Simulation summary

Formula; Functional; Remark; Schottky barrier to the valence band [eV]
a-SiO2 with a Mo3Re metal gate; r²SCAN with HSE06 band edges; "a learned potential made the glass; doubtful"; 5.204